Within PET-OMat-S (machine-learned potential), CuInS2 (Pnma) is found to have a conventional cell volume (Z = 4) of 321.6 Å³.

Within PET-OMat-S (machine-learned potential), Ge-IV is found to have a volume of the conventional unit cell of 348.8 Å³, a number of atoms in the cell of 16 and a volume per atom of 21.80 Å³.

CuAu-ordered InGaSb2 (P-4m2) was studied in PBEsol, where its conventional cell volume (4 atoms) equals 126.2 Å³ and its volume per atom equals 31.55 Å³.

NaLi2BiO4 (P2/c) was studied in r²SCAN, where its unit-cell volume (16 atoms) equals 209.0 Å³.